First-principles data

When Sr16MnV7O32 (Pmmm) is calculated with r2SCAN+U, the unit cell volume is 742.0 Å³, the number of atoms in the cell is 56 and the volume per atom is 13.25 Å³.

We ran optB88-vdW on rhombohedral cesium iridium sulfide (CsIrS2) (No. 160) and found that its cell volume (hexagonal axes, 12 atoms) is 273.4 Å³ and its volume per atom is 22.79 Å³.

We ran DFT-PBEsol on InGaAl4N6 (Cm) and found that its unit cell volume (24 atoms) is 272.9 Å³ and its volume per atom is 11.37 Å³.

We ran DFT (LDA) on monoclinic InAl3As2Sb2 (No. 6) and found that its volume of the unit cell is 213.0 Å³ and its number of formula units Z is 1.

When orthorhombic lanthanum platinum nitride (La2PtN2) (No. 69) is calculated with DFT (r2SCAN), the cell volume (20 atoms) is 356.9 Å³.

When orthorhombic yttrium manganese germanide (YMnGe3) (No. 65) is calculated with DFT-PBE, the unit cell volume is 384.2 Å³ and the number of atoms in the cell is 20.

We ran DFT-PBEsol on orthorhombic PdAg5 intermetallic (No. 65) and found that its volume of the unit cell is 194.8 Å³ and its number of atoms in the cell is 12.

When tetragonal Y6Cu4AgAu intermetallic (No. 139) is calculated with PET-MAD-S 1.6 (machine-learned potential), the volume of the unit cell (Z = 2) is 520.9 Å³.